Simulation summary

[PBEsol0] CsNa2Cl3 in P-3m1: calculated bandgap energy = 6.59 eV